Calculated properties

Task: estimate the r²SCAN+rVV10 result for Na2PaU2S6 (space group C2/m).
Answer: net magnetization 0.29 T

Task: estimate the r²SCAN+U result for Ca2V(PO4)(P2O7) (space group P21/c).
Answer: net magnetization 0.12 T

Q: What does r²SCAN give for Au2 In3 Ti3 (space group P6̄2m, hexagonal)?
A: The net magnetization is 0.055 T and the spin polarization P at the Fermi energy is 12 %.

Q: What does r²SCAN give for Ba2 O6 Ru1 Sr1 (space group Fm3̄m, cubic)?
A: The net magnetization is 0.15 T and the spin polarization P at the Fermi energy is 100 %.

Q: What does r²SCAN+rVV10 give for Ag1 Cl6 Fr2 Gd1 (space group Fm3̄m, cubic)?
A: The net magnetization is 0.26 T.

Task: estimate the r²SCAN result for Fe1 Ge1 Mg1 (space group P4/nmm, tetragonal).
Answer: net magnetization 0.61 T and spin polarization P at the Fermi energy -9 %

Q: What does r²SCAN+U give for Al1 La1 Np1 O6 (space group P3̄1c, trigonal)?
A: The net magnetization is 0.093 T.

Q: What does r²SCAN give for Ba8 In2 Sn1 (space group Immm, orthorhombic)?
A: The net magnetization is 0.036 T and the spin polarization P at the Fermi energy is 32 %.

Q: What does r²SCAN+rVV10 give for Pd1 Te4 Ti1 (space group P2/m, monoclinic)?
A: The net magnetization is 0.015 T and the spin polarization P at the Fermi energy is 17 %.

Q: What does r²SCAN give for Cr2 Ga1 Mn3 (space group P4/mmm, tetragonal)?
A: The net magnetization is 0.66 T and the spin polarization P at the Fermi energy is -14 %.

Task: estimate the r²SCAN+U result for Mn1 O12 V5 (space group C2, monoclinic).
Answer: net magnetization 0.38 T

Task: estimate the r²SCAN+U result for Cs2 F6 K1 Np1 (space group R3̄m, rhombohedral).
Answer: net magnetization 0.20 T

Task: estimate the r²SCAN+rVV10 result for Ag1 Cl8 H2 Pu1 (space group P1̄, triclinic).
Answer: net magnetization 0.12 T

Q: What does r²SCAN+rVV10 give for Am₂(C₂O₄)₃·6H₂O (space group P1̄, triclinic)?
A: The net magnetization is 0.37 T.

Task: estimate the r²SCAN+U result for Cs4Ca3PuCl12 (space group Im-3m).
Answer: net magnetization 0.11 T

Task: estimate the r²SCAN result for C1 In2 Ni6 (space group P4/mmm, tetragonal).
Answer: net magnetization 0.11 T and spin polarization P at the Fermi energy -22 %

Task: estimate the r²SCAN result for O8 Pd1 Rb1 S2 (space group P1̄, triclinic).
Answer: net magnetization 0.066 T

Task: estimate the r²SCAN result for EuH2 (space group P63/mmc).
Answer: net magnetization 2.16 T and spin polarization P at the Fermi energy 100 %

Task: estimate the r²SCAN result for Mn2 Ni3 Pd3 (space group Pmmm, orthorhombic).
Answer: net magnetization 1.21 T and spin polarization P at the Fermi energy -50 %

Task: estimate the r²SCAN+U result for Fe2 Mo1 O6 (space group P4̄2₁m, tetragonal).
Answer: net magnetization 0.00 T and min(E_non-FM) − E_FM -191.4 meV per magnetic atom

Q: What does r²SCAN+rVV10 give for K4NaCe3Se8 (space group R-3m)?
A: The net magnetization is 0.024 T and the spin polarization P at the Fermi energy is 100 %.

Task: estimate the r²SCAN+U result for Fe3 Mg1 Ni2 O24 P6 Sb1 (space group P1, triclinic).
Answer: net magnetization 0.026 T

Q: What does r²SCAN+U give for Ni1 O4 Rh1 (space group I4₁md, tetragonal)?
A: The net magnetization is 0.15 T and the spin polarization P at the Fermi energy is 22 %.

Q: What does r²SCAN give for Y2CuN (space group Cmcm)?
A: The net magnetization is 0.046 T and the spin polarization P at the Fermi energy is -47 %.